First-principles data

[r2SCAN+rVV10 with HSE06 band edges] monoclinic AlICl6 (P21), O incorporated on the Cl sublattice, at (0.19, 0.81, 0.95), Wyckoff 2a: N_unpaired (q = +1) = 0.00, N_unpaired (q = 0) = 1, N_unpaired (q = -1) = 0.00
[r2SCAN with HSE06 band edges] trigonal MgZnSeS (P3m1), vacant Mg site: N_unpaired (q = -1) = 1, N_unpaired (q = -2) = 0.00
[r2SCAN with HSE06 band edges] scheelite-type SrMoO4, C incorporated on the O sublattice (remark: further charges may be stable): N_unpaired (q = +4) = 0.00, N_unpaired (q = +3) = 1, N_unpaired (q = +2) = 0.00, N_unpaired (q = +1) = 1, N_unpaired (q = 0) = 0.00, N_unpaired (q = -1) = 1
[r2SCAN+rVV10 with HSE06 band edges] monoclinic BiSb3Te6 (Cm), Te on the Bi site: N_unpaired (q = +1) = 0.00, N_unpaired (q = 0) = 1
[r2SCAN+rVV10 with HSE06 band edges] orthorhombic SrLaAgSe2S (Cmcm), N incorporated on the S sublattice (remark: further charges may be stable): N_unpaired (q = 0) = 1, N_unpaired (q = -1) = 0.00
[r2SCAN with HSE06 band edges] trigonal BaAg2MgV2O8 (P-3), La incorporated on the Ba sublattice (remark: further charges may be stable): N_unpaired (q = +1) = 0.00, N_unpaired (q = 0) = 1
[r2SCAN+rVV10 with HSE06 band edges] K2GeAs2 (Ibam), Sb on Ge's site: N_unpaired (q = +1) = 0.00, N_unpaired (q = 0) = 1, N_unpaired (q = -1) = 0.00
[r2SCAN with HSE06 band edges] orthorhombic Ba4RhSbO8 (Cmmm), Rh on the Sb site (remark: further charges may be stable): N_unpaired (q = 0) = 2, N_unpaired (q = -1) = 1, N_unpaired (q = -2) = 0.00
[r2SCAN with HSE06 band edges] MgSb2O4 (P42/mbc), Ni on Mg's site: N_unpaired (q = +1) = 1, N_unpaired (q = 0) = 2
[r2SCAN with HSE06 band edges] orthorhombic Lu2Mo3O12, vacant O site, Wyckoff 8d, x = 0.24, y = 0.32, z = 0.48: N_unpaired (q = +2) = 0.00, N_unpaired (q = +1) = 1, N_unpaired (q = 0) = 0.00
[r2SCAN with HSE06 band edges] hexagonal La3CuGeS7 (P63), Zr incorporated on the La sublattice (remark: further charges may be stable): N_unpaired (q = +1) = 0.00, N_unpaired (q = 0) = 1, N_unpaired (q = -3) = 0.00
[r2SCAN with HSE06 band edges] LiGaSi2O6 (C2/c), P on Si's site (remark: The perfect crystal gains by a distortion that a defect or a carrier set off in another calculation, so it is probably unstable at 0 K, and these numbers are for the undistorted form): N_unpaired (q = +1) = 0.00, N_unpaired (q = 0) = 1, N_unpaired (q = -1) = 0.00
[r2SCAN with HSE06 band edges] YIn3S6 (P21/m), In on Y's site: N_unpaired (q = +2) = 0.00, N_unpaired (q = 0) = 0.00, N_unpaired (q = -1) = 1, N_unpaired (q = -2) = 0.00
[r2SCAN with HSE06 band edges] cubic Mg3ZnS4 (P-43m), N incorporated on the S sublattice: N_unpaired (q = +3) = 0.00, N_unpaired (q = +2) = 1, N_unpaired (q = +1) = 0.00, N_unpaired (q = 0) = 1, N_unpaired (q = -1) = 0.00
[r2SCAN with HSE06 band edges] polar orthorhombic ZrO2, Ge incorporated on the Zr sublattice: N_unpaired (q = +2) = 0.00, N_unpaired (q = +1) = 1, N_unpaired (q = 0) = 0.00, N_unpaired (q = -2) = 0.00
[r2SCAN+rVV10 with HSE06 band edges] tetragonal Ga4GeSb2Te (I-42m), N incorporated on the Ge sublattice: N_unpaired (q = +1) = 0.00, N_unpaired (q = 0) = 1
[r2SCAN with HSE06 band edges] chalcopyrite AgGaS2 (I-42d), interstitial S: N_unpaired (q = +1) = 1, N_unpaired (q = 0) = 0.00
[r2SCAN with HSE06 band edges] alpha-NaFeO2-type SrHfN2 (R-3m), Li on Sr's site: N_unpaired (q = +3) = 2, N_unpaired (q = -1) = 0.00
[r2SCAN+rVV10 with HSE06 band edges] rhombohedral K3Ag3As2 (R-3m), As interstitial: N_unpaired (q = 0) = 1, N_unpaired (q = -1) = 0.00
[r2SCAN+rVV10 with HSE06 band edges] ZnTe, vacant Zn site (remark: further charges may be stable): N_unpaired (q = -1) = 1, N_unpaired (q = -2) = 0.00
[r2SCAN with HSE06 band edges] Wadsley–Roth Nb9O21(PO4) (I-4), Hf incorporated on the Nb sublattice, 8g site at (0.11, 0.22, -0.01) (remark: By its imaginary polar vibration the perfect crystal would distort at 0 K, and these numbers are for the undistorted form): N_unpaired (q = +2) = 1, N_unpaired (q = +1) = 0.00, N_unpaired (q = -1) = 0.00
[r2SCAN+rVV10 with HSE06 band edges] 4H-SnS2 (P63mc), N on S's site, site 2b at 1/3 2/3 0.38: N_unpaired (q = +3) = 0.00, N_unpaired (q = +1) = 0.00, N_unpaired (q = 0) = 1, N_unpaired (q = -1) = 0.00
[r2SCAN with HSE06 band edges] monoclinic Cu2CdGeTe2S2 (C2), interstitial H: N_unpaired (q = +1) = 0.00, N_unpaired (q = 0) = 1
[r2SCAN with HSE06 band edges] monoclinic SrGa2Ge2O8 (P21/c), vacant Ga site, 4e site (0.43, 0.08, 0.73) (remark: further charges may be stable): N_unpaired (q = +2) = 1, N_unpaired (q = +1) = 0.00, N_unpaired (q = 0) = 1, N_unpaired (q = -1) = 0.00, N_unpaired (q = -3) = 0.00
[r2SCAN with HSE06 band edges] 4H-SiC, Ba incorporated on the C sublattice, on the 2b lattice site, (x, y, z) = (1/3, 2/3, 0.44) (remark: further charges may be stable): N_unpaired (q = +3) = 1, N_unpaired (q = +2) = 2, N_unpaired (q = 0) = 2, N_unpaired (q = -1) = 1, N_unpaired (q = -2) = 0.00
[r2SCAN with HSE06 band edges] monoclinic HfO2 (P21/c), interstitial N (remark: further charges may be stable): N_unpaired (q = +3) = 0.00, N_unpaired (q = +2) = 1, N_unpaired (q = +1) = 0.00, N_unpaired (q = 0) = 1, N_unpaired (q = -1) = 0.00, N_unpaired (q = -3) = 0.00
[r2SCAN+rVV10 with HSE06 band edges] tetragonal MgZnTe2 (I-42d), vanadium incorporated on the Mg sublattice: N_unpaired (q = +1) = 2, N_unpaired (q = 0) = 3, N_unpaired (q = -1) = 4
[r2SCAN with HSE06 band edges] C (Fd-3m), interstitial C: N_unpaired (q = +1) = 1, N_unpaired (q = 0) = 0.00, N_unpaired (q = -1) = 1, N_unpaired (q = -2) = 0.00
[r2SCAN with HSE06 band edges] monoclinic PdSeO4 (C2/c), vacant Pd site (remark: further charges may be stable): N_unpaired (q = -1) = 1, N_unpaired (q = -2) = 0.00
[r2SCAN with HSE06 band edges] Na3BP2 (P21/c), C on P's site, site 4e at 0.45 0.06 0.73 (remark: further charges may be stable): N_unpaired (q = 0) = 1, N_unpaired (q = -1) = 0.00
[r2SCAN with HSE06 band edges] orthorhombic MgTa2O6 (Pbcn), Li incorporated on the Mg sublattice (remark: further charges may be stable): N_unpaired (q = 0) = 1, N_unpaired (q = -1) = 0.00
[r2SCAN with HSE06 band edges] monoclinic YCo3O6 (C2/m), Y on the Co site, Wyckoff site 4h, x = 0, y = 0.17, z = 0.5 (remark: further charges may be stable): N_unpaired (q = 0) = 0.00, N_unpaired (q = -1) = 1, N_unpaired (q = -2) = 2